DFT results

[r2SCAN + spin-orbit coupling] CrYBr₆ [C2]: magnetic anisotropy ΔE = 0.011 meV per magnetic atom, spin magnetization = 0.14 T